Simulation summary

When Zn₅Ni₃O₈ [P3m1, no. 156] is calculated with r2SCAN (remark: another spin order may be lower), the total magnetic moment is 6.00 μB/formula unit. We ran r2SCAN+rVV10 on In4TeSe5 [Pm] and found that its net moment per formula unit is 0.00 μB. When Ni₂FeNa₄O₆ [C2/m, no. 12] is calculated with r2SCAN (remark: another spin order may be lower), the total magnetic moment is 4.00 μB per formula unit. We ran r2SCAN+U on CaCrP2O7 [P-1] and found that its net moment per formula unit is 0.00 μB. When Sr₂PBr [R3̄m, no. 166] is calculated with HSEsol, the total magnetic moment is 0.00 μB/formula unit. When Ga₂Se₅ [P2₁2₁2, no. 18] is calculated with r2SCAN+rVV10, the net magnetic moment is 0.00 μB/formula unit. When BiBa₂ [P6₃/mmc, no. 194] is calculated with PBE, the net magnetic moment is 0.00 μB/formula unit. When La₂Sr₂O₅ [Cmcm, no. 63] is calculated with r2SCAN, the magnetic moment per formula unit is 0.00 μB. We ran r2SCAN on In₄ZnAs₄Te [Cc, no. 9] and found that its total magnetic moment per formula unit is 0.00 μB. When VO₂ [P1̄, no. 2] is calculated with HSEsol (remark: other calculations of this phase find no net moment), the magnetic moment is 1.00 μB per formula unit. When V₂TiWO₈ [Pm, no. 6] is calculated with RPBE (remark: another spin order may be lower), the net magnetic moment is 3.29 μB/formula unit. When PtCo₃Fe₄ [Cmmm, no. 65] is calculated with PBEsol (remark: another spin order may be lower), the net moment per formula unit is 17.11 μB. When TiRbBr₃ [P6₃/mmc, no. 194] is calculated with r2SCAN (remark: doubtful: the k-mesh, or the interpolation on it, may be too coarse; other calculations of this phase find no net moment), the total magnetic moment is 1.41 μB per formula unit. We ran r2SCAN on Sc₄C₂As [Cmcm, no. 63] (remark: the magnetic order is undecided) and found that its magnetic moment is 0.00 μB per formula unit. When MgMnIr2 [Fm-3m] is calculated with r2SCAN, the magnetic moment is 0.00 μB per formula unit. We ran r2SCAN on Mo2CoB2 [Immm] and found that its total magnetic moment is 0.00 μB per formula unit. When AuRbCl₃ [C2/m, no. 12] is calculated with r2SCAN+rVV10, the net moment is 0.00 μB/formula unit. When IrCaNa₂Cl₈ [P2/m, no. 10] is calculated with r2SCAN+rVV10, the magnetic moment is 0.00 μB/formula unit. We ran HSE06 on BaFeH8 [I-4m2] and found that its total magnetic moment per formula unit is 0.00 μB. We ran rev-vdW-DF2 on TaBr2F [C2/m] and found that its net magnetic moment is 0.00 μB per formula unit. When Co₂TaSc₂ [Immm, no. 71] is calculated with r2SCAN, the net magnetic moment is 0.00 μB/formula unit. When Bi₂O₃ [P4₂/nmc, no. 137] is calculated with r2SCAN, the net moment is 0.00 μB/formula unit. When Mn₂SeTe [Cm, no. 8] is calculated with PBE0, the magnetic moment is 0.00 μB per formula unit. We ran r2SCAN on Sn₂ZnNa₆ [C2/m, no. 12] and found that its total magnetization per formula unit is 0.00 μ_B. When Mn₂Sb₂Te₅ [P3̄m1, no. 164] is calculated with LDA (remark: other calculations of this phase find no net moment), the total magnetic moment is 9.84 μB/formula unit. When Ca₃MnZr₄As₈O₃₂ [I4̄2m, no. 121] is calculated with B3LYP (remark: the magnetic order is undecided), the total spin moment is 5.00 μB per formula unit. When Mn2B2Ga [Cmmm] is calculated with r2SCAN (remark: other calculations of this phase find no net moment), the net moment is 3.59 μB/formula unit. We ran PBEsol on LiMgAl6 [Fm-3m] and found that its total magnetic moment is 0.00 μB/formula unit. We ran r2SCAN on CrRb₂Br₄ [I4/mmm, no. 139] (remark: other calculations of this phase find no net moment) and found that its magnetic moment is 4.00 μB/formula unit. We ran r2SCAN on PbTlLiO₄ [Imma, no. 74] and found that its total spin moment is 0.00 μB per formula unit. We ran r2SCAN+rVV10 on SrZn [Pnma] and found that its total magnetic moment per formula unit is 0.00 μB. We ran PBE on TlCrS2 [R3m] and found that its total spin moment is 2.82 μB/formula unit.